Simulation summary

Ti₃Sb (Pmmn, #59)
functional: DFT (r2SCAN)
calculated band-gap energy: 0.00 eV
measured: Ti3Sb (A15, Pm-3n): band gap = 0 eV (a metal, no gap)

LaCu₂InO₄ (P-3m1, #164)
functional: DFT (r2SCAN)
ab-plane hole mass: 2.4 m₀
hole effective mass along c: 19 m₀

La₂Ni₃Zn (Fmmm, #69)
functional: DFT (r2SCAN)
electric field gradient Vzz at Zn: 6.95 ×10²¹ V/m²
η of the EFG at Zn: 0.03
magnitude of the Zn quadrupole coupling constant: 20.5 MHz
highest zero-field quadrupole resonance frequency of the Zn nuclei: 6.15 MHz

FeGaGe (Fddd, #70)
functional: DFT (r2SCAN)
first-step sulfur uptake by weight of starting material: 10.8 %

Zr3FeRu2 (P4/mmm)
functional: DFT (r2SCAN)
modulus of rigidity (G): 78.8 GPa
tensile modulus: 205 GPa
Poisson ratio (ν): 0.30
mass per unit volume: 8.67 g/cm3
incompressibility K: 170 GPa
universal anisotropic index: 0.57

galena (PbS) (Fm-3m, #225), ε = +1% along [110], all other strain components zero
functional: DFT (LDA)
wavenumber of the lowest-lying optical phonon at the Brillouin zone centre (negative if imaginary): 66.70 cm⁻¹

Pd₂NbGa (P4/mmm, #123)
functional: DFT (r2SCAN)
minimum palladium–gallium bond distance d_min: 2.62 angstrom
distance between nearest niobium atoms: 2.87 angstrom

Hf3InN4 (Pm-3m)
functional: DFT (PBEsol)
longitudinal acoustic velocity (polycrystalline average): 5.642 km s⁻¹
transverse sound velocity vt of the polycrystalline aggregate: 3.079 km s⁻¹
ΘD (elastic): 448.4 K

Ba₃MgPt₂O₉ (P-3m1, #164)
functional: DFT (r2SCAN)
unscreened plasma frequency: 1.34 eV
rms band velocity at the Fermi level: 1.42 ×10⁵ m/s
ρ0λ product: 41.3 ×10⁻¹⁶ Ω m²
plasma frequency along the direction where it is lowest: 1.19 eV
largest intraband plasma frequency: 1.61 eV
figure of merit ρλ along the optimal transport axis: 29.3 ×10⁻¹⁶ Ω m²

B-Ta2O5 (C2/c), interstitial B
functional: r2SCAN with HSE06 band edges
remark: further charges may be stable
avg. phonon energy (h⁺ capture at q = +2): 95 meV

TiV3C2As2 (P3m1)
functional: DFT (r2SCAN)
number of electrons in occupied 3d states per Ti atom: 2.9
mean energy of the filled titanium 3d states measured from the Fermi level: -3.00 eV
number of electrons in occupied 3d states per V atom: 3.9
mean energy of the filled vanadium 3d states measured from the Fermi level: -2.89 eV
number of electrons in occupied 2p states per C atom: 3.3
mean energy of the filled carbon 2p states measured from the Fermi level: -4.31 eV

Zn₀.₆₂₂Mg₀.₃₇₈Te (F-43m, #216), statistically disordered mixed crystal
functional: hybrid DFT (HSE06)
calculated band gap with SOC: 2.31 eV
calculated band-gap bowing: 0.52 eV

RhPd3Sb2 (C2/m)
functional: DFT (r2SCAN)
electric field gradient Vzz at Rh: -5.76 ×10²¹ V/m²
η of the EFG at Rh: 0.31
electric field gradient Vzz at Sb: -10.7 ×10²¹ V/m²
η of the EFG at Sb: 0.96
magnitude of the Sb quadrupole coupling constant: 141 MHz
highest zero-field quadrupole resonance frequency of the Sb nuclei: 37.6 MHz

IrAsP (P2₁/c, #14)
functional: DFT (r2SCAN)
average electron effective mass: 1.10 m₀

Pd₄AuSb (C2/m, #12)
functional: DFT (r2SCAN)
unscreened Drude ħω_p: 5.26 eV
unscreened plasma energy (minimum over polarisation directions): 4.27 eV
−ε1/ε2 at 633 nm: 0.53
solar absorptance αs (opaque): 34 %
VLT (10 nm film): 29 %
width of the hyperbolic frequency range: 0.00 eV

ZrCoPdAl (F-43m, #216)
functional: DFT (r2SCAN)
largest magnetic moment from the spin density integrated over an atomic sphere: 1.68 Bohr magnetons

La3(BO3)S3 (P-1), at 300 K
functional: DFT (r2SCAN)
single-grain lattice thermal conductivity κl (a axis, 100 nm grain): 2.4 W/m-K
single-grain lattice thermal conductivity κl (b axis, 100 nm grain): 1.6 W/m-K
intragrain lattice thermal conductivity along c for a grain size of 100 nm: 1.8 W/m-K

SrHfN2 (P4/nmm)
functional: DFT (r2SCAN)
Pugh's ratio B/G: 2.57
longitudinal wave velocity: 5.02 km s⁻¹
transverse elastic wave velocity vt: 2.54 km s⁻¹
vm: 2.85 km s⁻¹
θD: 332 K
minimum lattice thermal conductivity: 0.86 W/m-K

Kr (P6₃/mmc, #194), P = 3 GPa
functional: PET-OMat-S+D3(BJ) (machine-learned potential)
wavenumber of the lowest-lying optical phonon at the Brillouin zone centre (negative if imaginary): 39.26 cm⁻¹

rhombohedral CsGeBr₃, n-type conduction
functional: r2SCAN + spin-orbit coupling
thermoelectric power at 900 K and a carrier density of 1e+18 cm⁻³: -610 μV K⁻¹
thermoelectric power at 900 K and a carrier density of 1e+19 cm⁻³: -416 μV K⁻¹
thermoelectric power at 900 K and a carrier density of 1e+20 cm⁻³: -245 μV K⁻¹
thermoelectric power at 900 K and a carrier density of 1e+21 cm⁻³: -115 μV K⁻¹

La₂Ni₅Cu₅ (Pmmm, #47)
functional: DFT (r2SCAN)
Im ε_inter at ħω = 3 eV: 12
Im ε_inter at ħω = 5 eV: 6.5

SrMg₂Sn₄ (P-1, #2)
functional: r2SCAN+SOC
near-Fermi-level density of states (DOS, window half-width ≈ 0.4 eV): 0.364 states/eV per atom

LaNiAlN (P4/nmm, #129)
functional: DFT (r2SCAN)
magnitude of the Ni quadrupole coupling constant: 1.39 MHz
highest zero-field quadrupole resonance frequency of the Ni nuclei: 0.693 MHz
electric field gradient Vzz at Al: -3.21 ×10²¹ V/m²
η of the EFG at Al: 0.00
magnitude of the Al quadrupole coupling constant: 11.4 MHz
highest zero-field quadrupole resonance frequency of the Al nuclei: 3.41 MHz

CeVO₄Cl (C2/m, #12)
functional: DFT (r2SCAN)
energy above the ground-state hull: 0.0 meV per atom
cohesive energy per atom: 5.92 eV per atom
mass per unit volume: 4.15 g/cm3